{"formula": "amorphous As13Te56S31", "xc": "r2SCAN+rVV10", "remark": "a learned potential made the glass", "vibrational contribution to the entropy at room temperature [k_B per atom]": 5.30, "E_ZPE [meV atom⁻¹]": 25.2}
{"formula": "VRu7", "sg": "Fm-3m", "case": "on the lattice of VNi7", "xc": "PBEsol+DMFT", "Sommerfeld coefficient γ [mJ/(mol K²)]": 14.280}
{"formula": "Lu3Au3Sb4", "sg": "I-43d, no. 220", "xc": "a learned potential, quasi-harmonic to first order, at constant pressure, on a structure that the potential relaxed and DFT didn't", "heat capacity at constant pressure at 300 K by a learned potential [J/(mol K)]": 248}
{"formula": "Rh3PtIn4", "sg": "I4/mmm, no. 139", "xc": "r2SCAN", "energy above hull (E_hull) [meV atom⁻¹]": 49, "energy of cohesion [eV/atom]": 4.44, "density of states at the Fermi level [per eV per atom]": 0.45, "bare Sommerfeld coefficient [mJ/(mol K²)]": 8.40, "mass per unit volume [g/cc]": 11.93, "formation energy E_f calculated with spin–orbit coupling (SOC) [eV/atom]": -0.483}
{"formula": "BaSnF6", "sg": "R-3, no. 148", "xc": "r2SCAN", "Cv (T = 50 K) [J/(mol K)]": 46.4, "Cv (T = 100 K) [J/(mol K)]": 96.8, "Cv (T = 200 K) [J/(mol K)]": 147.2, "Cv (T = 298 K) [J/(mol K)]": 170.4, "Cv (T = 600 K) [J/(mol K)]": 191.2, "Cv (T = 1000 K) [J/(mol K)]": 196.0}
{"formula": "Hf10Ga6C", "sg": "P-31m, no. 162", "xc": "r2SCAN", "energy above hull (E_hull) [meV atom⁻¹]": 0.0, "energy of cohesion [eV/atom]": 5.81, "density of states at the Fermi level [per eV per atom]": 0.63, "bare Sommerfeld coefficient [mJ/(mol K²)]": 25.0, "mass per unit volume [g/cc]": 11.77, "formation energy E_f calculated with spin–orbit coupling (SOC) [eV/atom]": -0.621}
{"formula": "Rh3Co4", "sg": "R-3m", "case": "(11-20) surface, 5.2 Å film", "xc": "PBEsol+DMFT", "Sommerfeld coefficient γ [mJ/(mol K²)]": 179.76}
{"formula": "Sc3GeSe2", "sg": "Immm, no. 71", "xc": "r2SCAN", "energy above hull (E_hull) [meV atom⁻¹]": 0.0, "energy of cohesion [eV/atom]": 5.11, "density of states at the Fermi level [per eV per atom]": 0.31, "bare Sommerfeld coefficient [mJ/(mol K²)]": 4.44, "mass per unit volume [g/cc]": 4.90}
{"formula": "Y3Pd2Ga", "sg": "P4/mmm, no. 123", "xc": "PBEsol+DMFT", "Sommerfeld coefficient γ [mJ/(mol K²)]": 8.346}
{"formula": "LiPdIn2", "sg": "Fm-3m", "xc": "r2SCAN", "energy above hull (E_hull) [meV atom⁻¹]": 7, "energy of cohesion [eV/atom]": 3.13, "density of states at the Fermi level [per eV per atom]": 0.25, "bare Sommerfeld coefficient [mJ/(mol K²)]": 2.32, "mass per unit volume [g/cc]": 8.10}
{"formula": "non-crystalline SiN0.613 (2.305 g/cc)", "xc": "r2SCAN+rVV10", "remark": "a learned potential made the glass", "vibrational contribution to the entropy at room temperature [k_B per atom]": 1.67, "E_ZPE [meV atom⁻¹]": 88.7}
{"formula": "La3AlCrSe7", "sg": "P1, no. 1", "xc": "r2SCAN+rVV10", "phonon entropy Sph(50 K) [J/(mol K)]": 62, "phonon entropy Sph(100 K) [J/(mol K)]": 178, "phonon entropy Sph(200 K) [J/(mol K)]": 347, "phonon entropy Sph(298 K) [J/(mol K)]": 457, "phonon entropy Sph(600 K) [J/(mol K)]": 661, "phonon entropy Sph(1000 K) [J/(mol K)]": 812}
{"formula": "Mg6Zn6In", "sg": "Immm", "xc": "r2SCAN", "energy above hull (E_hull) [meV atom⁻¹]": 99, "energy of cohesion [eV/atom]": 1.70, "density of states at the Fermi level [per eV per atom]": 0.38, "bare Sommerfeld coefficient [mJ/(mol K²)]": 11.6, "mass per unit volume [g/cc]": 4.50}
{"formula": "ScPdP", "sg": "P-62m, no. 189", "xc": "PBEsol+DMFT", "Sommerfeld coefficient γ [mJ/(mol K²)]": 0.894}
{"formula": "GdPuSe2", "sg": "R-3m, no. 166", "xc": "r2SCAN+rVV10", "energy above hull (E_hull) [meV atom⁻¹]": 0.0, "energy of cohesion [eV/atom]": 5.36, "density of states at the Fermi level [per eV per atom]": 0.96, "bare Sommerfeld coefficient [mJ/(mol K²)]": 9.08, "mass per unit volume [g/cc]": 9.37, "formation energy E_f calculated with spin–orbit coupling (SOC) [eV/atom]": -1.973}
{"formula": "ZrCo2Ga Heusler alloy", "xc": "PBEsol+DMFT", "Sommerfeld coefficient γ [mJ/(mol K²)]": 24.120}
{"formula": "InCrTeO6", "sg": "P-31c, no. 163", "xc": "r2SCAN+U", "Cv (T = 50 K) [J/(mol K)]": 17.1, "Cv (T = 100 K) [J/(mol K)]": 54.9, "Cv (T = 200 K) [J/(mol K)]": 120.6, "Cv (T = 298 K) [J/(mol K)]": 161.1, "Cv (T = 600 K) [J/(mol K)]": 204.3, "Cv (T = 1000 K) [J/(mol K)]": 216.9}
{"formula": "TiPdSi", "sg": "Pnma, no. 62", "xc": "r2SCAN", "energy above hull (E_hull) [meV atom⁻¹]": 0.0, "energy of cohesion [eV/atom]": 5.35, "density of states at the Fermi level [per eV per atom]": 0.13, "bare Sommerfeld coefficient [mJ/(mol K²)]": 0.96, "mass per unit volume [g/cc]": 6.87}
{"formula": "Nb2TiMo", "sg": "F-43m, no. 216", "xc": "PET-OMAD-S (machine-learned potential)", "lowest zone-centre optic mode frequency (negative when imaginary) [cm^-1]": 131.7, "mean coefficient of linear thermal expansion at room temperature [10⁻⁶/K]": 8.360, "mode-averaged Grüneisen parameter at room temperature": 1.616, "isobaric heat capacity at room temperature [J/(mol K)]": 95.96, "entropy (298.15 K) [J/(mol K)]": 137.16}
{"formula": "Ba9Ga4", "sg": "I4/m, no. 87", "xc": "r2SCAN", "energy above hull (E_hull) [meV atom⁻¹]": 23, "energy of cohesion [eV/atom]": 2.57, "density of states at the Fermi level [per eV per atom]": 1.24, "bare Sommerfeld coefficient [mJ/(mol K²)]": 38.0, "mass per unit volume [g/cc]": 4.66}
{"formula": "Hf4NSe5", "sg": "C2/m", "xc": "r2SCAN", "energy above hull (E_hull) [meV atom⁻¹]": 106, "energy of cohesion [eV/atom]": 5.76, "density of states at the Fermi level [per eV per atom]": 0.27, "bare Sommerfeld coefficient [mJ/(mol K²)]": 6.3, "mass per unit volume [g/cc]": 9.06, "formation energy E_f calculated with spin–orbit coupling (SOC) [eV/atom]": -1.473}
{"formula": "YRhP", "sg": "P-6m2, no. 187", "xc": "r2SCAN", "energy above hull (E_hull) [meV atom⁻¹]": 44, "energy of cohesion [eV/atom]": 5.68, "density of states at the Fermi level [per eV per atom]": 0.53, "bare Sommerfeld coefficient [mJ/(mol K²)]": 3.75, "mass per unit volume [g/cc]": 6.65}
{"formula": "Cu14ZnSi", "sg": "Amm2, no. 38", "xc": "r2SCAN", "energy above hull (E_hull) [meV atom⁻¹]": 29, "energy of cohesion [eV/atom]": 3.81, "density of states at the Fermi level [per eV per atom]": 0.31, "bare Sommerfeld coefficient [mJ/(mol K²)]": 11.8, "mass per unit volume [g/cc]": 8.79}
{"formula": "MgPd2Al3", "sg": "P6/mmm, no. 191", "xc": "r2SCAN", "energy above hull (E_hull) [meV atom⁻¹]": 55, "energy of cohesion [eV/atom]": 4.08, "density of states at the Fermi level [per eV per atom]": 0.26, "bare Sommerfeld coefficient [mJ/(mol K²)]": 3.72, "mass per unit volume [g/cc]": 5.24}